Simulation summary

According to SOGGA, Hf2MoSi2 in C2/m (remark: doubtful: it includes the strain energy of another functional's geometry) has a formation energy from the elements of -0.7 eV/atom. According to HSE06+SOC, p-type transport in BaCuSb in P6_3/mmc, #194 has a (PF/τ)_max (300 K) of 1.8 ×10¹⁰ W/(m K² s), a (PF/τ)_max (600 K) of 6.7 ×10¹⁰ W/(m K² s) and a (PF/τ)_max (900 K) of 13 ×10¹⁰ W/(m K² s). At the G0W0+BSE level, pyrite-type GeN2 (-1% biaxial strain in the (001) plane) shows a binding energy of the lowest Q = 0 exciton of 0.289 eV and an index of refraction n at a wavelength of 589 nm accounting for electron-hole attraction of 2.579. At the r2SCAN level, B2 LaMg in Pm-3m shows a 1D u_rms(La) at 0 K of 0.044 Å and a 1D u_rms(Mg) at 0 K of 0.068 Å. At the HSE06+SOC level, p-type transport in C7H6CuIN4 in C2, #5 (remark: The holes are so heavy that they may hop rather than move in bands, which the calculation assumes) shows a Seebeck coefficient at room temperature and a carrier concentration of 1e+18 cm⁻³ of 674 μV K⁻¹, a Seebeck coefficient at room temperature and a carrier concentration of 1e+19 cm⁻³ of 476 μV K⁻¹, a Seebeck coefficient at room temperature and a carrier concentration of 1e+20 cm⁻³ of 278 μV K⁻¹ and a Seebeck coefficient at room temperature and a carrier concentration of 1e+21 cm⁻³ of 86 μV K⁻¹. At the SevenNet-0 (machine-learned potential) level, Cu2CoSiSe4 in Fmm2, #42 shows a K0 of 63 GPa. As measured, Hf (hcp, P63/mmc) has a shear modulus of 56 GPa (polycrystal, 298 K), a Young's modulus of 138 GPa (294 K) and a Poisson's ratio of 0.289. As measured, Hf (hexagonal, P63/mmc) has a density of 13.31 g/cm³ (298 K) and a bulk modulus of 110 GPa. At the r2SCAN level, Hf in Cmcm shows a shear modulus of elasticity of 56.5 GPa, an E of 144 GPa, a Poisson's ratio of 0.28, a ρ of 13.4 g/cc, a bulk modulus under hydrostatic loading of 108 GPa and a universal elastic anisotropy index of 0.56. According to N12, KTlCl2 in R-3m, #166 has a formation energy from the elements of -1.4 eV/atom. At the r2SCAN+rVV10 level, SrCaIrGa in R3m shows a Re(ε) at 633 nm of 0.07 and an optical dielectric constant (imaginary part, 633 nm) of 11. According to r2SCAN, Ge4SPoTe2 in Fmm2, #42 has an atomic volume of 27 Å³ per atom. According to LDA, Ti2Cu7 in Fmmm, #69 has a D(E) averaged from about 0.2 eV below to about 0.2 eV above EF of 0.690 states/eV per atom. According to PBEsol, Mn2Ga in I4/mmm has a shear modulus of elasticity of 102 GPa and an E of 261 GPa. At the PBEsol level, Nb substituting for U in UGeTe in I4/mmm (25% Nb) shows a lattice parameter along the a axis of 4.002 Å, a c-axis length of 16.84 Å, a mean dopant-site bond length (CN = 9) of 2.910 Å and a volume change per atom of -3.532 %. At the r2SCAN level, Mg3GaSn2 in Cmmm, #65 shows a formation energy from the elements of -0.1 eV/atom. At the r2SCAN+D3(BJ)-ATM level, Rh2Cu3 in I4/mmm, #139 (at 4 GPa) (remark: doubtful) shows a total magnetic moment per atom of 0.3 μB per atom. At the r2SCAN level, LaPS in Pnma, #62 (at 300 K) shows a median mean free path of heat-carrying phonons of 27 nm, a median phonon group velocity (heat-carrying modes) of 2.7 km s⁻¹ and a median phonon scattering time for heat-carrying modes of 11 ps. At the r2SCAN level, the (100) surface of K2Ge2O3 in I213 shows a VBM depth below vacuum of 2.5 eV. According to r2SCAN, dilute silicon-site boron (BSi) in HfCoSi in Pnma, #62 (remark: with a chemical potential of -1.59 eV for the replaced atom) has an impurity solution energy relative to its pure element of -0.34 eV. According to r2SCAN, the (10-10) surface of C36 HfZn2 in P63/mmc (ending in Hf2Zn3 over 4 Zn) has a WF of 4.1 eV. According to r2SCAN, ScHfRhPd in F-43m, #216 has a CIELAB lightness L* of 70, a colour parameter a* of 11, a CIE b* of 20 and a C* of 22. According to PET-OMAD-S (machine-learned potential), Mg2Pd3Sn in C2/m has a polycrystalline shear modulus in the Voigt-Reuss-Hill approximation of 36.03 GPa, a modulus of elasticity (Hill average) of 97.53 GPa, an elastic stiffness constant C11 of 179.4 GPa, an elastic stiffness constant C12 of 80.40 GPa, an elastic stiffness constant C13 of 68.77 GPa and an elastic stiffness constant C33 of 202.8 GPa. At the r2SCAN level, Ag3Sc(PO4)2 in C2/m, #12 shows an electron m* at 5° relative to [10−1] of 0.51 mₑ, an electron m* at 6° relative to [101] of 0.63 mₑ and an electron mass parallel to the b-axis of 0.83 mₑ. At the r2SCAN level, Sr3Sc4O9 in R3, #146 shows a high-frequency dielectric constant ε∞ (r2SCAN) of 4.01. According to PBEsol, monoclinic Nb6C5 has a min. optical phonon freq. at Γ (imag. as negative) of 174.6 cm⁻¹.